First-principles data

Zn$_{4}$Zr$_{3}$Se [No. 140] / r2SCAN / unscreened Drude ħω_p 3.28 eV / minimum Drude plasma frequency over polarization directions 2.98 eV / lowest plasmon frequency 15.57 eV / −ε$_{1}$/ε$_{2}$ at 633 nm 0.06 / solar absorptance at zero transmittance 42 % / light transmittance τ$_{v}$ of a 10 nm layer 23 %
tetragonal ZrO$_{2}$(101)/anti-Ruddlesden-Popper Ca$_{4}$P$_{2}$O(110) interface / r2SCAN+rVV10 / interface separation energy 0.682 J m-2 / closest atomic contact across the interface 2.31 Å / interface dipole Δ 1.06 eV
Bi$_{4}$Cu$_{3}$Ac$_{3}$ [No. 220] / HSE06 / calculated direct band gap 0.66 eV
VCs$_{2}$TeSe$_{2}$ [No. 12] / r2SCAN+rVV10 / average atomic basin volume of cesium from Bader analysis 40.3 Å³ / average atomic basin volume of vanadium from Bader analysis 12.0 Å³ / average atomic basin volume of tellurium from Bader analysis 55.6 Å³ / average atomic basin volume of selenium from Bader analysis 41.9 Å³
orpiment (As2S3) [P21/c], Mg on As's site, site 4e at 0.1 0.31 0.23, in the growth that favours it most / r2SCAN+rVV10 with HSE06 band edges / formation energy at the VBM for charge state +3 0.22 eV / formation energy at the VBM for charge state +2 0.60 eV / formation energy at the VBM for charge state +1 0.76 eV / formation energy at the VBM for charge state -1 2.68 eV
YScAgCu [F-43m], (110) surface, 9.7 Å film / LDA / density of states within about 0.2 eV of the Fermi energy 0.943 states/eV per atom
ErCsSiS$_{4}$ [No. 19], 600 K / r2SCAN+rVV10 / frequency ω at which the normalized cumulative κ$_{L}$ reaches 50% 40 1/cm / frequency ω at which the normalized cumulative κ$_{L}$ reaches 90% 149 1/cm
RuB2 [Pmmn] / r2SCAN+SOC (remark: The undoped crystal's own electrons and holes change the coefficient by 10 μV/K or more up to 10²¹ per cm³ at 300 K, up to 10²¹ at 600 K and up to 10²¹ at 900 K, and the second set's often at heavier doping and lower temperature too. Those values, of which some even have their sign reversed, hang on the overlap, and on giving electrons and holes the same relaxation time. r2SCAN can close a real gap. HSE06 gives these bands no gap) / undoped c-axis Seebeck coefficient at 300 K -8 μV K⁻¹ / undoped c-axis Seebeck coefficient at 600 K -17 μV K⁻¹ / undoped c-axis Seebeck coefficient at 900 K -26 μV K⁻¹
Mo$_{2}$Nb$_{3}$Ta$_{2}$ [No. 12] / r2SCAN / unscreened Drude ħω_p 6.03 eV / minimum Drude plasma frequency over polarization directions 5.87 eV / lowest plasmon frequency 10.58 eV / −ε$_{1}$/ε$_{2}$ at 633 nm 0.11 / solar absorptance at zero transmittance 33 % / light transmittance τ$_{v}$ of a 10 nm layer 19 %
Rb2PaNpSe4 [P2/m] / HSE06 / calculated energy gap 0.0 eV
Y$_{5}$Ge$_{2}$Bi [No. 140] / r2SCAN / average atomic basin volume of yttrium from Bader analysis 19.6 Å³ / average atomic basin volume of germanium from Bader analysis 33.5 Å³ / average atomic basin volume of bismuth from Bader analysis 45.9 Å³
C$_{14}$H$_{11}$CrNO$_{2}$ [No. 2] / r2SCAN+rVV10 / convex hull distance ΔE$_{hull}$ 282 meV per atom / crystal binding energy relative to isolated atoms 5.22 eV/atom / mass per unit volume 1.67 g cm⁻³
Co$_{9}$MoTa$_{2}$ [No. 164] / OFR2 / density of states within about 0.4 eV of the Fermi energy 0.880 states/eV per atom
GdBi2O4Cl [P4/mmm] / r2SCAN / highest lattice vibrational frequency 580 1/cm / first moment of the normalized phonon density of states 254 1/cm / Debye temperature from the mean phonon frequency 487 K / widest gap in the phonon density of states 0 1/cm / zero-point vibrational energy 47.2 meV per atom / constant-volume specific heat capacity at 298 K 0.253 kJ/(kg K)
In$_{5}$FeY$_{3}$ [No. 189] / HISS (remark: not the ground state; doubtful) / cell volume per atom 24 A^3/atom
substitutional Ni on the Co site at the CoSi$_{2}$(001)/Si(001) interface (7-fold model), 1.69×10¹⁴/cm² / r2SCAN (remark: an idealized interface; this method failed its lab check) / change in n-type Schottky barrier height (doped − undoped) -0.03 eV
tetragonal ZrO$_{2}$(001)/monoclinic Al$_{2}$O$_{3}$(100) heterojunction / r2SCAN+rVV10 with HSE06 band edges / valence band offset ΔE$_{v}$ (positive if lower in the substrate) -1.66 eV / conduction band offset ΔE$_{c}$ (positive if lower in the substrate) -2.61 eV
O3-CrKS$_{2}$ / r2SCAN shifted to the HSE06 gap / real part of the refractive index at 589 nm with the electric field perpendicular to c 2.75 / index of refraction along c at a wavelength of 589 nm 2.42
ZrCr$_{2}$SbO$_{8}$ [No. 65] / r2SCAN+U / mean Bader charge on chromium atoms 2.02 e / mean Bader charge on zirconium atoms 2.72 e / mean Bader charge on antimony atoms 3.10 e / mean Bader charge on oxygen atoms -1.23 e
Ta3N5 [Cmcm], interstitial Ta, in equilibrium with the phases into which the crystal would decompose / r2SCAN with HSE06 band edges (remark: further charges may be stable) / formation energy at the VBM for charge state +5 -6.91 eV / formation energy at the VBM for charge state +4 -5.35 eV / formation energy at the VBM for charge state +3 -3.53 eV / formation energy at the VBM for charge state +2 -1.52 eV
In$_{2}$ZnTeS$_{3}$ [No. 1] / r2SCAN+SOC / thermopower of the undoped material at 900 K assuming DOS-proportional scattering -839 μV K⁻¹
IrO$_{2}$F [No. 9] / HSE06 / calculated energy gap 0.0 eV
Al$_{4}$PdIr [No. 12] / r2SCAN / reflectance (λ = 450 nm) 46 % / reflectance (λ = 550 nm) 48 % / reflectance (λ = 633 nm) 48 % / reflectance (λ = 650 nm) 48 %
FeTa$_{4}$B [No. 124] / r2SCAN+SOC / anisotropy constant K -8.94 MJ/m³ / magnetic anisotropy energy (MAE) -4.9 meV per magnetic atom